Q: What does AMSET without the carriers' screening of phonons (r2SCAN's bands fitted to HSE06's, with spin-orbit coupling) give for AgZnGaS₃ (Cm, no. 8)?
A: The mobility of holes at 600 K by AMSET is 7 cm²/(V s), the peak power factor with holes at 600 K by AMSET is 7.0 μW/(cm K²), the Seebeck coefficient with 10¹⁹ holes per cm³ at 600 K by AMSET is 464 μV/K, the peak figure of merit with holes at 600 K for an assumed lattice is 0.35, the mobility of holes at 600 K by AMSET along the second-best axis is 3 cm²/(V s) and the rate at which polar phonons scatter holes in the pure crystal at 600 K is 231.0 per ps.

Task: estimate the AMSET without the carriers' screening of phonons (r2SCAN's bands fitted to HSE06's, with spin-orbit coupling) result for Cu₂BeSiTe₄ (I4̄, no. 82) (temperature: 600, bands: hse06, carriers: holes, doping: 19).
Answer: mobility of holes at 600 K by AMSET 206 cm²/(V s), mobility of holes at 600 K by AMSET along the second-best axis 198 cm²/(V s), share of polar phonons in the pure crystal's scattering of holes at 600 K 87 %, rate at which polar phonons scatter holes in the pure crystal at 600 K 17.5 per ps, mobility with 10¹⁹ holes per cm³ at 600 K by AMSET 108 cm²/(V s) and conductivity with 10¹⁹ holes per cm³ at 600 K by AMSET 173 S/cm

Q: What does AMSET without the carriers' screening of phonons (r2SCAN's bands fitted to HSE06's, with spin-orbit coupling) give for Cu₃TaTe₃Se (R3m, no. 160) (temperature: 600, bands: hse06, carriers: holes, doping: 19)?
A: The mobility of holes at 600 K by AMSET is 262 cm²/(V s), the mobility of holes at 600 K by AMSET along the second-best axis is 297 cm²/(V s), the share of polar phonons in the pure crystal's scattering of holes at 600 K is 90 %, the rate at which polar phonons scatter holes in the pure crystal at 600 K is 12.4 per ps, the mobility with 10¹⁹ holes per cm³ at 600 K by AMSET is 113 cm²/(V s) and the conductivity with 10¹⁹ holes per cm³ at 600 K by AMSET is 181 S/cm.

Q: What does AMSET without the carriers' screening of phonons (r2SCAN's bands fitted to HSE06's, with spin-orbit coupling) give for KAlSb₄ (Pnma, no. 62)?
A: The mobility of holes at 600 K by AMSET is 99 cm²/(V s), the peak power factor with holes at 600 K by AMSET is 11.7 μW/(cm K²), the Seebeck coefficient with 10¹⁹ holes per cm³ at 600 K by AMSET is 284 μV/K, the peak figure of merit with holes at 600 K for an assumed lattice is 0.56, the mobility of holes at 600 K by AMSET along the second-best axis is 76 cm²/(V s) and the rate at which polar phonons scatter holes in the pure crystal at 600 K is 40.4 per ps.

Q: What does AMSET without the carriers' screening of phonons (r2SCAN's bands fitted to HSE06's, with spin-orbit coupling) give for ordered HgAs₀.₇₅P₁.₂₅ (P1, no. 1)?
A: The mobility of holes at 600 K by AMSET is 48 cm²/(V s), the peak power factor with holes at 600 K by AMSET is 15.1 μW/(cm K²), the Seebeck coefficient with 10¹⁹ holes per cm³ at 600 K by AMSET is 333 μV/K, the peak figure of merit with holes at 600 K for an assumed lattice is 0.55, the mobility of holes at 600 K by AMSET along the second-best axis is 48 cm²/(V s) and the rate at which polar phonons scatter holes in the pure crystal at 600 K is 63.7 per ps.

Task: estimate the AMSET without the carriers' screening of phonons (r2SCAN's bands fitted to HSE06's, with spin-orbit coupling) result for Bi4Se3S3 (Pmc21).
Answer: mobility of holes at 600 K by AMSET 3 cm²/(V s), peak power factor with holes at 600 K by AMSET 2.2 μW/(cm K²), Seebeck coefficient with 10¹⁹ holes per cm³ at 600 K by AMSET 403 μV/K, peak figure of merit with holes at 600 K for an assumed lattice 0.13, mobility of holes at 600 K by AMSET along the second-best axis 4 cm²/(V s) and rate at which polar phonons scatter holes in the pure crystal at 600 K 340.0 per ps